Calculations on the (010) facet of AlVB [Cmcm] with RPBE yield a RPBE-calculated oxygen adsorption energy ΔE_O* of -1.166 eV.